DFT results

formula	symmetry	method	result
Ba2CaLaSe4	P2/m	r2SCAN+rVV10	electric field gradient (EFG) V<sub>zz</sub> at calcium nuclei 0.40 ×10²¹ V/m²; Ca quadrupolar asymmetry parameter η<sub>Q</sub> 0.73; magnitude of C<sub>Q</sub>(Ca) 0.398 MHz; highest zero-field quadrupole resonance frequency of the Ca nuclei 0.080 MHz; electric field gradient (EFG) V<sub>zz</sub> at lanthanum nuclei 2.59 ×10²¹ V/m²; La quadrupolar asymmetry parameter η<sub>Q</sub> 0.49
scandium bismuth antimonide Sc<sub>3</sub>BiSb<sub>2</sub>	C2/c, No. 15	r2SCAN+rVV10	unscreened free-electron (Drude) plasma energy 2.66 eV; first (lowest) plasmon energy 15.57 eV; solar absorptance α<sub>s</sub> (opaque) 55 %; luminous transmittance of a 10 nm thick film 27 %; hyperbolic bandwidth 0.00 eV; interband ε<sub>2</sub> averaged over 800–2500 nm 12
CuMg(OH)4	P-1	r2SCAN+U+rVV10	heat of formation -1.4 eV atom⁻¹
NpF3	P63/m	PBEsol+U	maximum site-projected spin moment 3.487 Bohr magnetons
Zr2Ta4Al3C3	C2/c	r2SCAN meta-GGA	Fermi-level DOS including spin-orbit effects 0.34 per eV per atom; binding energy per atom relative to free atoms (SOC included) 6.94 eV atom⁻¹
Ga<sub>2</sub>GeS	I-42d, No. 122	GW (G₀W₀@r2SCAN)	computed band gap E<sub>g</sub> 1.6 eV
Na2Ga2O2SSe	Pm	GW (G₀W₀@PBE)	computed minimum direct band gap 4.079 eV
Ag2Ga2Al3	P-1	r2SCAN meta-GGA	Al 3p electron count per atom (filled states) 2.1; band center ε_3p − E<sub>F</sub> of occupied Al states -4.57 eV
Ti2SnO6	P-31m	r2SCAN + SOC	valence-band spin splitting 0.00 meV; valence-band spin-splitting strength α<sub>v</sub> 0.00 eV Å; SOC-induced conduction-band spin splitting 0.00 meV; conduction-band spin-splitting coefficient α 0.00 eV Å
Fe3InPb2	Cmmm	GGA-PBEsol	average volume per atom 18 A^3/atom
hafnium oxide Hf<sub>3</sub>O<sub>7</sub>	C2/m, No. 12	r2SCAN+rVV10	average volume per atom 12 A^3/atom
hexagonal WSi<sub>2</sub>	P6<sub>2</sub>22, No. 180	r2SCAN meta-GGA	magnetization M 0.0 Bohr magnetons per atom